La6AuZn5 in Immm, orthorhombic | DFT-r2SCAN | C11 92.3 GPa | C12 41.9 GPa | C13 25.5 GPa | C22 75.1 GPa | C23 41.0 GPa | C33 90.7 GPa
Ta6NbW5 in Immm | DFT-r2SCAN | C11 325 GPa | C12 193 GPa | C13 216 GPa | C22 351 GPa | C23 188 GPa | C33 327 GPa
LaCu4Ge2 in Cmmm, orthorhombic | DFT-r2SCAN | C44 58.9 GPa | C55 39.1 GPa | C66 66.0 GPa
Cu6AlSi in P4/mmm | DFT-r2SCAN | C11 208 GPa | C12 133 GPa | C13 138 GPa | C33 201 GPa | C44 96.2 GPa | C66 95.9 GPa
C20H24CuN2O4 in P-1, triclinic | r²SCAN+rVV10 | C45 -4.0 GPa | C46 -1.7 GPa | C56 2.7 GPa
TlErP2Se6 in P21 | r²SCAN+rVV10 | C11 63.5 GPa | C12 21.2 GPa | C13 18.9 GPa | C22 51.0 GPa | C23 22.5 GPa | C33 37.1 GPa
C16H20Cl2CuN8O6 in P-1, triclinic | r²SCAN+rVV10 | C45 4.6 GPa | C46 -0.9 GPa | C56 6.4 GPa
Ca3Au4 in R-3, rhombohedral | DFT-r2SCAN | C11 81.1 GPa | C12 45.5 GPa | C13 50.5 GPa | C33 70.9 GPa | C44 22.9 GPa | C14 -1.5 GPa
NbV4Mo3 in Pmmm | DFT-r2SCAN | C11 339 GPa | C12 164 GPa | C13 154 GPa | C22 263 GPa | C23 229 GPa | C33 271 GPa
SrPd3Ge2 in Imma, orthorhombic | DFT-r2SCAN | C11 190 GPa | C12 87.2 GPa | C13 85.5 GPa | C22 140 GPa | C23 70.5 GPa | C33 150 GPa
FeTaO4 in C2/m | r²SCAN+U | C11 269 GPa | C12 139 GPa | C13 128 GPa | C22 353 GPa | C23 103 GPa | C33 334 GPa
V2Mo5 in C2/m, monoclinic | DFT-r2SCAN | C44 83.8 GPa | C55 106 GPa | C66 83.1 GPa | C15 -34.2 GPa | C25 -1.5 GPa | C35 33.7 GPa
Ag3GaAl2 in Pmmn, orthorhombic | DFT-r2SCAN | C44 36.1 GPa | C55 47.9 GPa | C66 32.9 GPa
Sr3Ag4Ge2 in C2/m, monoclinic | DFT-r2SCAN | C44 18.0 GPa | C55 20.0 GPa | C66 16.0 GPa | C15 -11.0 GPa | C25 -9.0 GPa | C35 -9.9 GPa
Y2SiO5 in Pnma, orthorhombic | DFT-r2SCAN | C44 110 GPa | C55 80.0 GPa | C66 101 GPa
Y4CoRh in C2/c, monoclinic | DFT-r2SCAN | C11 93.2 GPa | C12 36.2 GPa | C13 31.7 GPa | C22 98.8 GPa | C23 41.9 GPa | C33 112 GPa
Hf2(PO4)2(SO4) in Cc, monoclinic | DFT-r2SCAN | C46 -14.4 GPa
Ca2TaN3 in Cmc21, orthorhombic | DFT-r2SCAN | C44 79.0 GPa | C55 70.1 GPa | C66 22.6 GPa
Y2Au2Sn in P42/mnm, tetragonal | DFT-r2SCAN | C11 129 GPa | C12 78.3 GPa | C13 64.2 GPa | C33 108 GPa | C44 46.3 GPa | C66 43.1 GPa
Sr2GaGeP in P21/m | r²SCAN+rVV10 | C11 65.3 GPa | C12 19.9 GPa | C13 26.6 GPa | C22 107 GPa | C23 19.4 GPa | C33 65.0 GPa
defect chalcopyrite ZnAl2Se4 | DFT-r2SCAN | C11 65.9 GPa | C12 31.1 GPa | C13 35.1 GPa | C33 70.1 GPa | C44 38.6 GPa | C66 37.3 GPa
PaC in Fm-3m, cubic | DFT-r2SCAN | C11 310 GPa | C12 115 GPa | C44 77.1 GPa
Ca2ZnBi2 in Cmc21, orthorhombic | r²SCAN+rVV10 | C44 14.4 GPa | C55 30.4 GPa | C66 37.3 GPa
6H-BaTcO3 in P63/mmc, hexagonal | DFT-r2SCAN | C11 251 GPa | C12 90.3 GPa | C13 86.3 GPa | C33 239 GPa | C44 66.7 GPa
C26H16N4O4 in P-1, triclinic | r²SCAN+rVV10 | C11 21.3 GPa | C12 13.4 GPa | C13 15.1 GPa | C22 20.4 GPa | C23 10.3 GPa | C33 34.5 GPa
SrCo2Ga5 in Immm | DFT-r2SCAN | C44 31.1 GPa | C55 39.2 GPa | C66 57.9 GPa
triclinic Mg2B2O5 | DFT-r2SCAN | C44 86.8 GPa | C55 54.9 GPa | C66 54.6 GPa | C14 -4.0 GPa | C15 12.0 GPa | C16 -6.7 GPa
Y3PtGa3Si2 in P-62m | DFT-r2SCAN | C11 126 GPa | C12 82.2 GPa | C13 63.3 GPa | C33 191 GPa | C44 82.8 GPa
La8YMg2 in C2/m, monoclinic | DFT-r2SCAN | C44 18.2 GPa | C55 8.6 GPa | C66 21.1 GPa | C15 -6.4 GPa | C25 9.8 GPa | C35 -0.9 GPa
Sr4CoIr3O12 in P-1 | r²SCAN+U | C46 -4.1 GPa
KYP2O7 in Cmcm, orthorhombic | DFT-r2SCAN (remark: elastically unstable) | C44 24.1 GPa | C55 -5.1 GPa | C66 26.9 GPa
SrIn(BF4)F2 in P1, triclinic | r²SCAN+rVV10 | C45 -3.5 GPa | C46 0.8 GPa | C56 2.2 GPa